{"formula": "PaCoGe", "sg": "F-43m", "case": "temperature: 900, bands: hse06, carriers: holes, doping: 19", "xc": "AMSET without the carriers' screening of phonons (r²SCAN's bands fitted to HSE06's, with spin-orbit coupling)", "Seebeck coefficient calculated with AMSET at 900 K and a hole concentration of 10¹⁹ cm⁻³ [μV K⁻¹]": 264, "p-type PF_max (AMSET, 900 K) [μW/(cm K²)]": 66.6, "peak thermoelectric power factor (PF) for holes along the most favorable axis calculated with AMSET at 900 K [μW/(cm K²)]": 66.6, "AMSET p-type PF_best/PF_worst at 900 K and the optimal doping for the best axis": 1.0, "ZT_max (p-type, T = 900 K, κph assumed)": 1.79}